Computed values

Within PBEsol, Ti2TaMo3 in Cmmm is found to have a volume of 15.7 Å³/atom.